{"formula": "Bi3As5O12", "sg": "P1, No. 1", "xc": "SevenNet-0+D3(BJ) (machine-learned potential)", "unit cell volume [Å³]": 325.4, "number of atoms in the cell": 20}
{"formula": "CuSnGe2O6", "sg": "R3, No. 146", "xc": "r2SCAN+rVV10", "unit cell volume (hexagonal axes) [Å³]": 337.8, "number of formula units Z": 3}
{"formula": "GaAl2As2Sb", "sg": "P3m1, No. 156", "xc": "PBEsol", "unit cell volume [Å³]": 149.1, "number of atoms in the cell": 6, "volume per atom [Å³]": 24.85}
{"formula": "VMoSSe3", "sg": "P3m1, No. 156", "xc": "rVV10", "unit cell volume [Å³]": 122.6, "number of formula units Z": 1}